Simulation summary

With r2SCAN, we obtain for TaLiS3 in C2/m a cell volume V (Z = 4) of 352.0 Å³ and a volume per atom of 17.60 Å³.
With PBE, we obtain for MgGeN2 in R3m a volume of the conventional unit cell (hexagonal axes, 12 atoms) of 147.7 Å³.
With r2SCAN, we obtain for Sr7SnB6O18 in R-3 a volume of the conventional unit cell (hexagonal axes, 96 atoms) of 1246 Å³.
With r²SCAN+rVV10, we obtain for C10H16N8O3 in I41 a unit-cell volume of 1258 Å³ and a number of atoms in the cell of 148.
Calculations on wurtzite GaN in P63mc with PBEsol+D3 yield a cell volume (4 atoms) of 46.78 Å³.
With optB88-vdW, we obtain for CSi7 in P-43m a conventional cell volume of 140.0 Å³ and a number of formula units Z of 1.
Calculations on SnPbGe2 in Pmc21 with PBEsol yield a cell volume V (Z = 2) of 238.5 Å³.
Calculations on Ga3YN4 in Pmmm with PET-MAD-S 1.6 (machine-learned potential) yield a unit cell volume (8 atoms) of 86.54 Å³ and a volume per atom of 10.82 Å³.
Calculations on Zn3Be2S2Te3 in R3m with PBEsol yield a volume of the conventional unit cell (hexagonal axes) of 664.6 Å³ and a number of formula units Z of 3.
With r2SCAN, we obtain for braggite Pt3PdS4 a unit-cell volume of 274.6 Å³ and a number of formula units Z of 2.
With HSE06, we obtain for GeO2 in Ama2 a cell volume V (24 atoms) of 402.7 Å³.
With r2SCAN, we obtain for Hf6GaAs2 in P3 a unit cell volume (18 atoms) of 345.3 Å³ and a volume per atom of 19.19 Å³.